r2SCAN+U gives ZnNiFeGaO5 [P-1] an average volume per atom of 10.2 Å3/atom.

r²SCAN gives cubic MgNiIrAl [F-43m, #216] a closest Mg–Ir contact distance of 2.59 Å, a closest Mg–Ni contact distance of 2.59 Å and a closest Ni–Al contact distance of 2.59 Å.

r2SCAN+U shifted to the HSE06 gap predicts that monoclinic Na9U3Si4O20F2 [P2/m, #10] has a RI at 589 nm (along b) of 1.67, a refractive index at 589 nm in a direction 32° from the a axis of 1.71 and a n at 589 nm along the indicatrix axis 27° from the crystallographic c axis of 1.75.

r2SCAN+rVV10 predicts that Y2RuNiZn [Imm2] has a density of states N(E) averaged over approximately EF ± 0.2 eV of 0.620 states/eV per atom.

r2SCAN+rVV10 predicts that monoclinic KNa2InCl4 [P2/m, #10] has an enthalpy of formation of -1.86 eV/atom.

MS2 predicts that tetragonal ZnGa6Al [P4/mmm, #123] (at 10 GPa) has an average volume per atom of 15.1 Å3/atom.

r2SCAN with HSE06 band edges predicts that ScNi2 on Si(001) (remark: this method failed its lab check) has an n-type barrier height of 0.31 eV and a p-type barrier height of 0.81 eV.

r2SCAN+rVV10 predicts that Y4GaPTe2 [P2/m] has a mean Bader charge on yttrium atoms of 1.71 e, a mean Bader charge on gallium atoms of -2.03 e, a mean Bader charge on phosphorus atoms of -1.99 e and a mean Bader charge on tellurium atoms of -1.41 e.

r2SCAN+rVV10 predicts that a trigonal CaI2(0001)/monoclinic As2Te3(201) junction has an ideal work of separation (W_sep) of 0.160 J/m², a d_min (film–substrate) of 3.85 Å and an interface dipole Δ of -0.110 eV.

HSE06 predicts that tetragonal CuAl3As2Te2 [P-4m2, #115] has a calculated energy gap of 1.60 eV.

r2SCAN+SOC predicts that Zr6CoNi [I4/mmm] has a m_orb(Co) for M ∥ c of 0.053 μ_B, a m_orb(Ni) for M ∥ c of 0.011 μ_B, a μ_orb of Co (spins ∥ a) of 0.055 μ_B and a μ_orb of Ni (spins ∥ a) of 0.033 μ_B.

r2SCAN+U gives monoclinic CaMn3O(PO4)3 [P21/m, #11] a P a-axis RMS displacement at 298 K of 0.101 Å, a P rms displacement from equilibrium along b, ⟨u_b²⟩^(1/2), at 298 K of 0.066 Å, a root mean square atomic displacement (P, ∥ c, 298 K) of 0.072 Å, an O a-axis RMS displacement at 298 K of 0.121 Å, an O rms displacement from equilibrium along b, ⟨u_b²⟩^(1/2), at 298 K of 0.092 Å and a root mean square atomic displacement (O, ∥ c, 298 K) of 0.103 Å.

HSE06 gives C11H8ClN5O7 [P-1] a calculated direct gap Eg^dir of 2.47 eV and a calculated Eg^SOC of 2.47 eV.

r2SCAN+rVV10 gives monoclinic Bi4Te5S [Cm, #8] an elastic constant C44 of 27.9 GPa, an elastic constant C55 of 20.7 GPa, an elastic constant C66 of 17.0 GPa, an elastic constant C15 of -2.7 GPa, an elastic constant C25 of 9.5 GPa and an elastic constant C35 of -10.5 GPa.

HSE06 predicts that tetragonal LaBiOTe2 [P4/nmm, #129] has a calculated energy gap of 0.92 eV.

r²SCAN predicts that LaAg2Ga [Amm2] has a La 5d partial density of states at the Fermi level per eV per La atom of 0.92, a La 4f partial density of states at the Fermi level per eV per La atom of 0.098, an Ag 4d partial density of states at the Fermi level per eV per Ag atom of 0.053, a Ga 4s partial density of states at the Fermi level per eV per Ga atom of 0.041 and a Ga 4p partial density of states at the Fermi level per eV per Ga atom of 0.47.